Calculations on Ba2AlH7 (C2/c) with r²SCAN yield a H a-axis RMS displacement at 298 K of 0.163 angstrom, a root-mean-square displacement of hydrogen atoms along b at 298 K of 0.174 angstrom and an rms displacement of H along c at 298 K of 0.170 angstrom.
Calculations on Cu2InGaS4 (I-4) (+1.8% shear strain between [001] and [110]) with HISS yield a softest optical mode frequency at q = 0 (negative if unstable) of 78.52 cm-1.
Calculations on Te₂ZnZr₆ (P6̄2m, no. 189) with r²SCAN yield a mean atomic volume of 21.8 Å³ per atom.
Calculations on Ni₂Si₂Ti (I4/mmm, no. 139) with MACE-MPA-0 (machine-learned potential) yield a mean atomic volume of 13.1 Å³ per atom.
Calculations on AgCo₄Se₈ (F4̄3m, no. 216) with r²SCAN yield an avg. Bader vol. (Ag) of 21.3 Å3, an avg. Bader vol. (Co) of 10.4 Å3 and an avg. Bader vol. (Se) of 24.1 Å3.
Calculations on CTa₃Zr (Pnma, no. 62) with r²SCAN yield a calculated density of 13.26 g/cm^3, an energy above the lowest-energy combination of other phases of 332 meV/atom, an energy of cohesion of 7.54 eV atom⁻¹ and a DOS at the Fermi level of 0.58 per eV per atom.
With r²SCAN, we obtain for Mn3Ni on amorphous SiO2 (remark: a learned potential made the glass) an eWF of 4.271 eV, a work function Φ of the detached electrode of 4.475 eV and a work per unit area to separate the interface without relaxation of 0.902 J m⁻².
Calculations on BaFe₄InO₇ (P2₁, no. 4) with r2SCAN+U yield a mean atomic volume of 13.4 Å³ per atom.